Computed values

Al (001)/Ti-terminated Ti₂AlN (0001) (211 MAX type)
functional: r2SCAN+rVV10
equilibrium interface separation d_eq: 2.18 Å

Ta(110) on RuO2(110) (rutile structure)
functional: r2SCAN+rVV10
equilibrium interface separation d_eq: 0.82 Å

Pd(111) on LiGaO2(100) (β-NaFeO2 structure)
functional: r2SCAN+rVV10
equilibrium interface separation d_eq: 2.06 Å

TiAl (101)/NiGe (210) (MnP type)
functional: r2SCAN+rVV10
equilibrium interface separation d_eq: 1.86 Å